First-principles data

Crystal; Space group; Method; Remark; Formation energy from the elements [eV atom⁻¹]; measured
CrFe5Tl2; I4/mmm, No. 139; PET-OMat-S (machine-learned potential); -; 0.4; -
BaSr3In8Ge15; R3, No. 146; DFT (r2SCAN); -; -0.3; -
Ba3MoN3; P63/m; DFT (r2SCAN); -; -0.9; -
V2RuRh3; P2/m, No. 10; DFT (r2SCAN); -; -0.3; -
BeMnO3; R-3c, No. 167; DFT (r2SCAN); -; -2.3; -
La5AuS8; I-4, No. 82; SevenNet-l3i5 (machine-learned potential); -; -1.9; -
AgCu6In; P-6m2; DFT (r2SCAN); -; 0.0; -
TiV2Ru; Immm, No. 71; DFT (r2SCAN); -; -0.4; -
InAlTe3; Cmc21; BEEF-vdW; -; -0.3; -
Re3Ir; P63/mmc; DFT (r2SCAN); -; -0.2; -
Ni5Cu3In4; P3m1; DFT (r2SCAN); -; 0.0; -
W3Tc7CoSi5; R3m, No. 160; DFT (r2SCAN); -; -0.3; -
Rb2NbCl6; Fm-3m, No. 225; PET-MAD-S 1.6 (machine-learned potential); -; -1.9; formation enthalpy = -1619 kJ/mol
Cs2Ag2SnS4; P42/mcm, No. 132; r2SCAN+rVV10; -; -0.8; -
CsOH; Cmc21, No. 36; PBE0; -; -1.3; CsOH (II): formation enthalpy = -407 kJ/mol
chalcopyrite BeGeP2; -; DFT (r2SCAN); -; -0.3; -
BaRhZn2; R3m, No. 160; DFT (r2SCAN); -; -0.4; -
Am3TaO6Cl3; P63/m, No. 176; DFT (r2SCAN); -; -3.0; -
YAg4Zn2; I4/mmm; GAM; -; 0.0; -
Pb4Sn3Se7; R3m, No. 160; MS0; doubtful: it includes the strain energy of another functional's geometry; -0.4; -
CaPtO3; Cmcm, No. 63; PBE+D3; -; -1.6; -
BaInIrO6; P312, No. 149; DFT (r2SCAN); -; -1.5; -
BaSrCu; Pm, No. 6; r2SCAN+rVV10; -; 0.0; -
Ta4Nb2Mo; Cmmm, No. 65; hybrid DFT (HSE06); -; 0.0; -
La8Co; Fm-3m, No. 225; DFT (r2SCAN); -; 0.0; -
Tb5Zn2Sb; I4/mcm, No. 140; DFT (r2SCAN); -; -0.6; -
ZrVSi; P4/nmm, No. 129; hybrid DFT (HSE06); -; -0.9; -
Na3Cr2H9; P-3m1, No. 164; DFT (r2SCAN); -; -0.2; -
AuGaHfO3; P21/c; DFT (r2SCAN); -; -2.4; -
Y3CuIn3Ge2; P-62m, No. 189; DFT (r2SCAN); -; -0.7; -
Mn2ZrF8·6H2O; C2/c, No. 15; r2SCAN+U+rVV10; -; -2.0; -
CuAu4In4; I-42m, No. 121; DFT (r2SCAN); -; -0.2; -